First-principles data

Compound  Symmetry  Method  Result
monoclinic Ni3HfO5  P21/m  r2SCAN+U  unit cell volume 753.1 Å³; number of formula units Z 8
trigonal Bi6Sn4Te5  P-3m1  r2SCAN+rVV10  unit cell volume (Z = 1) 498.6 Å³
Ga5AlP4As2  P3m1  GFN1-xTB (tight binding)  cell volume V 286.3 Å³; number of atoms in the cell 12; volume per atom 23.86 Å³
orthorhombic CuSbS2  Cmc21  r²SCAN  conventional cell volume (16 atoms) 355.7 Å³
tetragonal PtSe  P42/m  PET-OMat-S (machine-learned potential)  unit cell volume 325.1 Å³; number of atoms in the cell 16
triclinic Ba4Si2SeS7  P1  r²SCAN  unit cell volume 388.5 Å³; number of formula units Z 1
rhombohedral Ta6Pt7  R-3m  PET-OMat-S (machine-learned potential)  cell volume (hexagonal axes, Z = 3) 659.0 Å³
LaZnGa  P4/nmm  HISS  volume of the conventional unit cell (Z = 2) 144.1 Å³